rhombohedral Be₃₂NiTe₃₂ (R3m), hydrogen interstitial by the study of a defect (r²SCAN, against HSE06's band edges) -> defect's formation energy in mid-gap, under the growth that favours it 1.73 eV